DFT results

Task: estimate the r2SCAN result for orthorhombic intermetallic ZrMoAl in Amm2.
Answer: K_0 152 GPa

Task: estimate the r2SCAN result for tetragonal intermetallic Ir5ZnAl4 in P4/mmm.
Answer: Ir–Al nearest-neighbor distance 2.54 angstrom and Ir–Zn nearest-neighbor distance 2.62 angstrom